cubic NbC(100) on top of cubic CoGa(110) was studied in r2SCAN+rVV10, where its separation work equals 2.04 J/m², its minimum interfacial distance equals 1.87 Å and its contact potential V$_c$ equals -1.25 eV.
cubic Ag$_3$PO$_4$(110) on top of tetragonal GeO$_2$(100) was studied in r2SCAN+rVV10, where its separation work equals 0.86 J/m², its minimum interfacial distance equals 1.93 Å and its interface dipole potential step ΔV equals -2.42 eV.
trigonal TiSe$_2$(0001) on top of L12 NbIr$_3$(111) was studied in r2SCAN+rVV10, where its separation work equals 1.66 J/m², its minimum interfacial distance equals 2.45 Å and its contact potential V$_c$ equals 0.226 eV.
P63/mmc InSe(0001) on Fm-3m PbS(111) was studied in r2SCAN+rVV10, where its separation work equals 0.271 J/m², its minimum interfacial distance equals 3.51 Å and its interface dipole potential step ΔV equals 0.556 eV.
cubic Ir(100) on top of fcc Cu(100) was studied in r2SCAN+rVV10, where its separation work equals 4.38 J/m², its minimum interfacial distance equals 2.41 Å and its contact potential V$_c$ equals 1.11 eV.
rhombohedral Bi$_2$Te$_3$(0001) on top of rhombohedral KPrO$_2$(0001) was studied in r2SCAN+rVV10, where its separation work equals 0.258 J/m², its minimum interfacial distance equals 3.54 Å and its interface dipole potential step ΔV equals 2.27 eV.
monoclinic Bi$_2$In$_4$S$_9$(001) on top of orthorhombic GeSe(001) was studied in r2SCAN+rVV10, where its separation work equals 0.36 J/m², its minimum interfacial distance equals 3.10 Å and its interface dipole potential step ΔV equals -0.39 eV.
Within r2SCAN+rVV10, MoSi2-type OsAl$_2$(001) on top of tetragonal MgF$_2$(110) is found to have a separation work of 1.10 J/m², a minimum interfacial distance of 1.88 Å and an interface dipole potential step ΔV of -0.472 eV.
rhombohedral CuRhO$_2$(01$\bar{1}$2) on top of defect chalcopyrite ZnAl$_2$Te$_4$(100) was studied in r2SCAN+rVV10, where its separation work equals 0.782 J/m², its minimum interfacial distance equals 1.80 Å and its interface dipole potential step ΔV equals -0.670 eV.
R-3m MgB9N(10-11) on P63/mmc MoSe2(0001), fit 2 was studied in r2SCAN+rVV10, where its separation work equals 0.514 J/m², its minimum interfacial distance equals 2.30 Å and its interface dipole potential step ΔV equals 0.370 eV.
Within r2SCAN+rVV10, orthorhombic In$_4$Se$_3$(010) on top of orthorhombic LaAsTe(001) is found to have a separation work of 0.44 J/m², a minimum interfacial distance of 2.93 Å and an interface dipole potential step ΔV of 0.78 eV.
fcc Al(111) on top of cubic Ar(111) was studied in r2SCAN+rVV10 (remark: this method failed a lab check: work of separation), where its separation work equals 0.146 J/m².
Imm2 Cu2SnTe3(101) on P-62m CaAgAs(10-10) was studied in r2SCAN+rVV10 (remark: this method failed a lab check: work of separation), where its separation work equals 1.25 J/m².
hexagonal NiSb(10$\bar{1}$0) on top of tetragonal CuGaS$_2$(110) was studied in r2SCAN+rVV10 (remark: this method failed a lab check: work of separation), where its separation work equals 0.78 J/m².
Within r2SCAN+rVV10, cubic antiperovskite Ca$_3$PN(110) on top of cubic GaAs(110) is found to have a separation work of 0.715 J/m² and a minimum interfacial distance of 2.91 Å.
cubic Si(100) on top of tetragonal Ba$_2$ZnN$_2$(001) was studied in r2SCAN+rVV10, where its separation work equals 0.915 J/m², its minimum interfacial distance equals 3.44 Å and its interface dipole potential step ΔV equals 2.86 eV.
cubic CuI(100) on top of cubic CdS(100), lattice match 2 was studied in r2SCAN+rVV10, where its separation work equals 1.46 J/m², its minimum interfacial distance equals 2.21 Å and its interface dipole potential step ΔV equals -0.152 eV.
Within r2SCAN+rVV10, tetragonal MgF$_2$(100) on top of cubic Gd$_2$O$_3$(110) is found to have a separation work of 1.12 J/m², a minimum interfacial distance of 1.91 Å and an interface dipole potential step ΔV of 1.98 eV.
Within r2SCAN+rVV10, Fd-3m LaRu2(111) on Cmcm BaPdS2(110) (remark: this method failed a lab check: work of separation) is found to have a separation work of 1.57 J/m².
Co(0001) on a polar orthorhombic hafnia-structured HfO$_2$(110) substrate was studied in r2SCAN+rVV10 (remark: this method failed a lab check: a work of adhesion's change between two substrates), where its ideal work of separation (W$_{sep}$) equals 1.75 J/m², its effective work of adhesion min(W$_{sep}$, 2γ_metal) equals 1.75 J/m² and its contact angle equals 108 degrees.
Within r2SCAN+rVV10, R-3m SrCN2(01-12) on P-3m1 CaMg2Sb2(0001) is found to have a separation work of 0.86 J/m², a minimum interfacial distance of 2.13 Å and an interface dipole potential step ΔV of -1.81 eV.
bilayer Ta2AgF12 was studied in r2SCAN+rVV10, where its interfacial work of separation equals 0.264 J/m², its shear stiffness K$_s$ equals 20.9 GPa/nm and its gap between the layers' outermost nuclei equals 0.784 Å.
Al(111) on a ScPO$_4$(100) substrate was studied in r2SCAN+rVV10 (remark: this method failed its lab check), where its ideal work of separation (W$_{sep}$) equals 0.53 J/m², its effective work of adhesion min(W$_{sep}$, 2γ_metal) equals 0.53 J/m² and its contact angle equals 119 degrees.
delafossite PtCoO$_2$(01$\bar{1}$2) on top of cubic BeS(110) was studied in r2SCAN+rVV10 (remark: this method failed a lab check: work of separation), where its separation work equals 0.74 J/m².